Simulation summary

Within r2SCAN+rVV10, trigonal BAsO3 in P-3 is found to have a unit cell volume of 139.2 Å³ and a number of formula units Z of 2.
Within r2SCAN+U, monoclinic BaMn3(P2O7)2 in P21/c is found to have a unit cell volume of 560.6 Å³, a number of formula units Z of 2 and a volume per atom of 12.74 Å³.
Within HSE06, rhombohedral Na3VS3Se in R3m is found to have a unit cell volume (hexagonal axes) of 977.1 Å³, a number of formula units Z of 3 and a volume per atom of 40.71 Å³.
Within r2SCAN+U, tetragonal Ba2CoNbO6 in P4/mbm is found to have a unit cell volume of 269.8 Å³ and a number of atoms in the cell of 20.
orthorhombic Sr2Cd3O5 in Immm was studied in GGA-PBEsol, where its unit cell volume equals 300.7 Å³, its number of formula units Z equals 2 and its volume per atom equals 15.03 Å³.
melilite-type La2Be2GeO7 was studied in r²SCAN, where its unit cell volume equals 292.8 Å³ and its number of atoms in the cell equals 24.
Within r2SCAN+rVV10, Zr2NiAs2 in P63/mmc is found to have a unit cell volume (10 atoms) of 173.6 Å³.
Within SevenNet-l3i5+D3(BJ) (machine-learned potential), Ba2Hf7O16 in R-3 is found to have a conventional cell volume (hexagonal axes) of 970.1 Å³, a number of formula units Z of 3 and a volume per atom of 12.94 Å³.
Within HSEsol, orthorhombic Co3In2B2 in Cmmm is found to have a conventional cell volume of 163.7 Å³ and a number of formula units Z of 2.
Within GGA-PBEsol, cubic InNb3N4 in Pm-3m is found to have a volume of the conventional unit cell (8 atoms) of 88.64 Å³ and a volume per atom of 11.08 Å³.
orthorhombic Ca2Ni6P5 in Pmmn was studied in r²SCAN, where its unit cell volume equals 403.3 Å³ and its number of atoms in the cell equals 26.
Within GGA-PBEsol, antiperovskite tetrairon nitride (remark: doubtful) is found to have a unit cell volume of 52.30 Å³ and a number of atoms in the cell of 5.
Within r²SCAN, tetragonal Sr2Ca2AsBiO in I4mm is found to have a unit-cell volume (Z = 2) of 376.1 Å³.
Within r²SCAN, Lu2Hf4O11 in Cm is found to have a volume of the conventional unit cell (34 atoms) of 402.2 Å³.
Within r²SCAN, rhombohedral RbCs4AuP2 in R-3m is found to have a unit cell volume (hexagonal axes) of 900.2 Å³ and a number of atoms in the cell of 24.
tetragonal HfGeTiSiO8 in I-4m2 was studied in SevenNet-l3i5 (machine-learned potential), where its unit cell volume equals 267.6 Å³ and its number of formula units Z equals 2.